First-principles data

## hexagonal CaIr₃B₂ (P6/mmm), (101̄1) surface plane
DFT (r2SCAN) results
workfunction: 4.1 eV